With SCAN, we obtain for Ag₂Mg₂RbKTe₄ (space group No. 21) a volume of the conventional unit cell of 622.7 Å³, a number of atoms in the cell of 20 and a volume per atom of 31.13 Å³.

Calculations on bismuth orthotantalate (space group No. 65) with PBEsol yield a volume of the conventional unit cell of 169.2 Å³, a number of atoms in the cell of 12 and a volume per atom of 14.10 Å³.

Calculations on Cd₄PbTe₂Se₃ (space group No. 8) with GAM yield a volume of the conventional unit cell (20 atoms) of 725.9 Å³.

Calculations on Fe₅Y₂C₄ (space group No. 69) with r2SCAN yield a volume of the conventional unit cell (44 atoms) of 484.0 Å³ and a volume per atom of 11.00 Å³.